First-principles data

According to revPBE+D3, BiTeI (P3m1) has an a of 4.311 Å and a cell parameter along the c axis of 6.746 Å. As measured, it has a = 4.31, c = 6.83 Å (CdI2 type (C6)).
According to r2SCAN+rVV10, C13H15AlN2 (P-1) has a bulk/shear modulus ratio of 2.04, a speed of sound (longitudinal) of 3.70 km s⁻¹, a transverse elastic wave velocity vt of 2.02 km s⁻¹, an average elastic wave velocity vm of 2.25 km s⁻¹, a θD of 321 K and a minimum lattice thermal conductivity κ_min of 0.99 W/m·K.
According to r2SCAN+rVV10, MgInAlSe4 (I-4) (at a temperature of 300 K) has a lattice thermal conductivity along the a axis within a single 100 nm grain of 2.5 W/m·K, a κL ∥ b (within one 100 nm grain) of 2.5 W/m·K and a lattice thermal conductivity along the c axis within a single 100 nm grain of 3.6 W/m·K.
According to r2SCAN meta-GGA, Sc3Hf3FeTe2 (Amm2) has a magnetization M of 0.15 Bohr magnetons per atom.
According to r2SCAN+U, MgV2O2F6 (C2) has a V 3d orbital occupancy per atom of 2.9, a band center ε_3d − E_VBM of occupied V states of -3.46 eV, an O 2p orbital occupancy per atom of 4.6, a band center ε_2p − E_VBM of occupied O states of -3.63 eV, a F 2p orbital occupancy per atom of 5.7 and a band center ε_2p − E_VBM of occupied F states of -4.41 eV.
At the r2SCAN meta-GGA level, Mo 3d in monoclinic Y2MoO6 (reference: molybdenum, in space group 229) shows a core-electron binding energy (CEBE) measured from the VB top of 230.92 eV, a core-level binding energy shift of 3.02 eV, an initial-state BE shift of 1.35 eV and a final-state contribution to the CLS of 1.67 eV.
At the DFT (PBEsol) level, InAl5As4P2 (P3m1) (pressurized to 4 GPa) shows a volume per atom of 21.8 Å^3/atom.
At the r2SCAN+U level, Ca2FeO3Cl (P4/nmm) shows a shear modulus of 45.2 GPa, an elastic modulus of 111 GPa, a Poisson's ratio (μ) of 0.23, a crystal density of 3.61 g/cm^3, a bulk modulus B of 57.8 GPa and a universal anisotropy of 1.3.
At the r2SCAN+U level, Sr3CaMn2O8 (P4mm) shows a bulk/shear modulus ratio of 1.63, a speed of sound (longitudinal) of 7.09 km s⁻¹, a transverse elastic wave velocity vt of 4.12 km s⁻¹, an average elastic wave velocity vm of 4.57 km s⁻¹, a θD of 587 K and a minimum lattice thermal conductivity κ_min of 1.6 W/m·K.
At the r2SCAN meta-GGA level, Nd3GaO6 (Cmc21) shows an rms atomic displacement of neodymium per Cartesian direction at 298 K of 0.068 Å, an rms atomic displacement of gallium per Cartesian direction at 298 K of 0.069 Å and an rms atomic displacement of oxygen per Cartesian direction at 298 K of 0.081 Å.
At the r2SCAN meta-GGA level, Sc5S4Cl2 (P3m1) shows a crystal density of 3.30 g/cm^3, a ΔE vs. competing phases of 17 meV atom⁻¹, a cohesive energy per atom of 5.29 eV per atom and a DOS at the Fermi level of 0.63 per eV per atom.
At the r2SCAN+rVV10 level, KLaCdBr6 (P-31c) shows an average electron effective mass of 1.30 m0.
According to r2SCAN meta-GGA, YbFe4P12 (Im-3) has an electronic density of states N(EF) with SO coupling of 0.37 per eV per atom.
At the r2SCAN meta-GGA level, Hf2ZrPt4Sb4 (I-42m) shows an elastic constant C11 of 185 GPa, an elastic constant C12 of 98.5 GPa, an elastic constant C13 of 96.5 GPa, an elastic constant C33 of 181 GPa, an elastic constant C44 of 59.7 GPa and an elastic constant C66 of 66.2 GPa.
At the r2SCAN+SOC level, AgInSe2 (Pna21) (remark: The undoped crystal's own electrons and holes change the coefficient by 10 μV/K or more up to 10¹⁸ per cm³ at 600 K and up to 10¹⁹ at 900 K, and the second set's often at heavier doping and lower temperature too. Those values, of which some even have their sign reversed, hang on the gap, and on giving electrons and holes the same relaxation time. r2SCAN usually makes a gap too narrow. HSE06 gives these bands a gap of 0.99 eV) shows a thermopower of the undoped material at 300 K assuming DOS-proportional scattering of -786 uV/K, a thermopower of the undoped material at 600 K assuming DOS-proportional scattering of -377 uV/K and a thermopower of the undoped material at 900 K assuming DOS-proportional scattering of -239 uV/K.
At the r2SCAN+rVV10 level, Cs2HgZn2Cl6 (P-1) shows an energy above hull (E_hull) of 84 meV atom⁻¹, a cohesive energy per atom of 2.84 eV per atom, a crystal density of 3.64 g/cm^3 and a ΔEf with SOC of -1.605 eV per atom.
According to r2SCAN meta-GGA, YCu3O4 (Pm-3n) has a bulk modulus B of 178 GPa.
At the r2SCAN+rVV10 level, cubic TaN(100)/hexagonal GdInO3(10-10) shows a shortest nearest-neighbour distance across the interface of 1.80 Å and an interface dipole potential step ΔV of -0.60 eV.
At the r2SCAN+rVV10 shifted to the HSE06 gap level, CsInSnBr6 (P312) shows a n(0) of 1.88, an ε_inf of 3.54, a refractive index at 589 nm of 1.95, a long-wavelength refractive-index anisotropy of 0.041, a birefringence value (Δn) at λ = 589 nm of 0.049 and an Abbe no. of 17.
At the r2SCAN+rVV10 with HSE06 band edges level, Bi vacancy in Bi3O2S3 (I4/mmm) (site 4e at 0 0 0.21, in the growth that favours it most) (remark: further charges may be stable) shows a defect formation energy at mid-gap of 0.83 eV.
According to r2SCAN with HSE06 band edges, an indium-on-calcium antisite defect (In_Ca) in CaIn2S4 (Cccm) (under the most favorable growth conditions for the defect) has a defect formation energy at mid-gap of 1.15 eV.
According to optB88-vdW, Cs3RbSe2 (P-4m2) has a computed band gap of 1.54 eV.
According to r2SCAN meta-GGA, Ce3Sn5 (Cmcm) has a (ρλ)_max (worst transport axis) of 34.5 ×10⁻¹⁶ Ω m² and a current spin polarization of -20 %.
According to r2SCAN meta-GGA, La3Rh4As4 (Immm) has an absorption cross section per unit volume of a small sphere in water from 400 to 700 nm of 13 μm²/μm³ and an absorption cross section per unit volume of a small sphere in water from 700 to 1350 nm of 5.1 μm²/μm³.